{"compound": "ZnO", "space_group": "P63mc", "system": "biaxially strained by +1% in the (11-20) plane, cell otherwise fixed", "method": "PET-MAD-S 1.6 (machine-learned potential)", "lowest optical phonon at the zone centre (negative if imaginary) [cm⁻¹]": 30.75}
{"compound": "SnS2", "space_group": "Fd-3m", "system": "+5.4% shear strain between [001] and [110]", "method": "GGA-PBEsol", "lowest optical phonon at the zone centre (negative if imaginary) [cm⁻¹]": 54.16}
{"compound": "CaTiPt2In", "space_group": "I-4m2", "method": "HISS", "lowest optical phonon at the zone centre (negative if imaginary) [cm⁻¹]": 64.99}
{"compound": "ZrNi2Cu3", "space_group": "P6/mmm", "method": "GGA-PBEsol", "lowest optical phonon at the zone centre (negative if imaginary) [cm⁻¹]": 41.77, "resistivity from phonons at 300 K (in the basal plane) [μΩ cm]": 22.56, "resistivity from phonons at 300 K (along c) [μΩ cm]": 8.821, "electron-phonon coupling constant λ": 0.240, "electrons' mean free path at 300 K [nm]": 9.038}
{"compound": "Hf5NbCo4", "space_group": "P4/mmm", "method": "PET-OMat-S (machine-learned potential)", "lowest optical phonon at the zone centre (negative if imaginary) [cm⁻¹]": 41.01}
{"compound": "TiWTaC3", "space_group": "P3m1", "method": "r2SCAN meta-GGA", "lowest optical phonon at the zone centre (negative if imaginary) [cm⁻¹]": 85.80}
{"compound": "BaMgO2", "space_group": "P4/nmm", "method": "GGA-PBEsol", "lowest optical phonon at the zone centre (negative if imaginary) [cm⁻¹]": 81.70, "mean electronic relative permittivity": 4.026, "long-wavelength refractive index (mean over directions)": 2.006, "birefringence (extraordinary less ordinary index)": 0.069}
{"compound": "C38H40Cl6N6O2S2", "space_group": "P-1", "system": "at p = 1 GPa", "method": "rVV10", "lowest optical phonon at the zone centre (negative if imaginary) [cm⁻¹]": 32.05}